Formula, Symmetry, Functional, Vzz(Zn) [×10²¹ V/m²], Zinc electric field gradient (EFG) asymmetry parameter, Magnitude of the Zn quadrupole coupling constant [MHz], Highest-frequency Zn NQR line [MHz]
orthorhombic Ga3ZnSr4, Pmm2, r²SCAN, -7.31, 0.03, 21.5, 6.46